First-principles data

At the GFN1-xTB (tight binding) level, MoW2S6 [Cm] shows a conventional cell volume of 307.2 Å³ and a number of formula units Z of 2.
According to DFT (r2SCAN), Pt12Pd3Cr [P4/mmm] has a conventional cell volume of 241.1 Å³, a number of atoms in the cell of 16 and a volume per atom of 15.07 Å³.